{"compound": "monoclinic K3PuF6", "space_group": "P2_1/c", "method": "DFT (r2SCAN)", "magnetic polarization J [T]": 0.30}